Calculations on NaTl2InF6 (Fm-3m) with r2SCAN with spin-orbit coupling yield a r2SCAN spin splitting at the valence band maximum of 0.000 meV, a r2SCAN Rashba coefficient αR at the valence band maximum of 0.00 eV Å, a r²SCAN spin-splitting energy ΔE at the CBM of 0.000 meV, a Rashba parameter at the conduction band minimum (r2SCAN) of 0.00 eV Å and a ΔE_valley (VBM, r2SCAN) of 0.000 meV.
Calculations on Cs2PoO3 (P63) with r2SCAN with spin-orbit coupling yield a r2SCAN spin splitting at the valence band maximum of 17 meV, a r²SCAN spin-splitting energy ΔE at the CBM of 55 meV and a ΔE_valley (VBM, r2SCAN) of 17 meV.